Calculated properties

compound, space group, method, result
USnCl6, "P-31c, #163", r2SCAN+U, Cl 3p electron count per atom (filled states) 5.3; VBM-referenced center of mass of the occupied Cl 3p partial DOS -2.79 eV
Ba6PdPt2, "P-31m, #162", r2SCAN+rVV10, Ba 5p electron count per atom (filled states) 6.0; EF-referenced center of mass of the occupied Ba 5p partial DOS -14.18 eV; Pd 4d electron count per atom (filled states) 9.7; EF-referenced center of mass of the occupied Pd 4d partial DOS -2.89 eV; Pt 5d electron count per atom (filled states) 9.5; EF-referenced center of mass of the occupied Pt 5d partial DOS -3.02 eV
HoFe6Sn6, Immm, DFT-r2SCAN, Ho 5d electron count per atom (filled states) 2.6; EF-referenced center of mass of the occupied Ho 5d partial DOS -2.95 eV; Fe 3d electron count per atom (filled states) 6.8; EF-referenced center of mass of the occupied Fe 3d partial DOS -2.88 eV; Sn 5s electron count per atom (filled states) 1.4; EF-referenced center of mass of the occupied Sn 5s partial DOS -8.10 eV
La3Zn2Al7, "R-3m, #166", DFT-r2SCAN, Al 3p electron count per atom (filled states) 2.3; EF-referenced center of mass of the occupied Al 3p partial DOS -3.21 eV
Zr2VSi2, "P4/mbm, #127", DFT-r2SCAN, Zr 4d electron count per atom (filled states) 3.2; EF-referenced center of mass of the occupied Zr 4d partial DOS -2.34 eV; V 3d electron count per atom (filled states) 3.8; EF-referenced center of mass of the occupied V 3d partial DOS -1.46 eV; Si 3p electron count per atom (filled states) 3.0; EF-referenced center of mass of the occupied Si 3p partial DOS -3.32 eV
V3Mo2Ru, "Cmmm, #65", DFT-r2SCAN, V 3d electron count per atom (filled states) 3.8; EF-referenced center of mass of the occupied V 3d partial DOS -2.11 eV; Mo 4d electron count per atom (filled states) 5.4; EF-referenced center of mass of the occupied Mo 4d partial DOS -2.46 eV; Ru 4d electron count per atom (filled states) 7.3; EF-referenced center of mass of the occupied Ru 4d partial DOS -3.19 eV
Ir2ZnIn2, "C2/c, #15", DFT-r2SCAN, In 5p electron count per atom (filled states) 2.1; EF-referenced center of mass of the occupied In 5p partial DOS -3.89 eV
LaAgZnGa2, "I-4m2, #119", DFT-r2SCAN, La 5d electron count per atom (filled states) 2.2; EF-referenced center of mass of the occupied La 5d partial DOS -2.07 eV; La 4f electron count per atom (filled states) 0.1; EF-referenced center of mass of the occupied La 4f partial DOS -1.58 eV; Ag 4d electron count per atom (filled states) 9.7; EF-referenced center of mass of the occupied Ag 4d partial DOS -5.18 eV
CaNi6Sn6, "Immm, #71", DFT-r2SCAN, Ni 3d electron count per atom (filled states) 9.0; EF-referenced center of mass of the occupied Ni 3d partial DOS -1.90 eV; Sn 5s electron count per atom (filled states) 1.5; EF-referenced center of mass of the occupied Sn 5s partial DOS -7.91 eV; Sn 5p electron count per atom (filled states) 2.9; EF-referenced center of mass of the occupied Sn 5p partial DOS -3.81 eV
CoIrTe4, "P2/m, #10", r2SCAN+rVV10, Te 5p electron count per atom (filled states) 4.1; EF-referenced center of mass of the occupied Te 5p partial DOS -3.41 eV
Zr6CoGe2, "P-62m, #189", DFT-r2SCAN, Ge 4p electron count per atom (filled states) 3.1; EF-referenced center of mass of the occupied Ge 4p partial DOS -2.60 eV
hcp Kr, "P63/mmc, #194", r2SCAN+rVV10, Kr 4p electron count per atom (filled states) 6.0; VBM-referenced center of mass of the occupied Kr 4p partial DOS -0.66 eV
Ca2AgZn3Al4, P-4m2, DFT-r2SCAN, Ag 4d electron count per atom (filled states) 9.8; EF-referenced center of mass of the occupied Ag 4d partial DOS -5.56 eV; Zn 3d electron count per atom (filled states) 9.9; EF-referenced center of mass of the occupied Zn 3d partial DOS -7.59 eV; Al 3p electron count per atom (filled states) 3.0; EF-referenced center of mass of the occupied Al 3p partial DOS -2.61 eV
La3YIn12, P4/mmm, DFT-r2SCAN, In 5s electron count per atom (filled states) 1.1; EF-referenced center of mass of the occupied In 5s partial DOS -5.17 eV; In 5p electron count per atom (filled states) 1.8; EF-referenced center of mass of the occupied In 5p partial DOS -2.61 eV
Ti2MnAl3, "P63/mmc, #194", DFT-r2SCAN, Ti 3d electron count per atom (filled states) 2.9; EF-referenced center of mass of the occupied Ti 3d partial DOS -1.21 eV; Mn 3d electron count per atom (filled states) 5.7; EF-referenced center of mass of the occupied Mn 3d partial DOS -2.51 eV; Al 3p electron count per atom (filled states) 2.6; EF-referenced center of mass of the occupied Al 3p partial DOS -3.33 eV
Sr2MnPt4Ga3, "P-4m2, #115", DFT-r2SCAN, Ga 4p electron count per atom (filled states) 2.4; EF-referenced center of mass of the occupied Ga 4p partial DOS -3.35 eV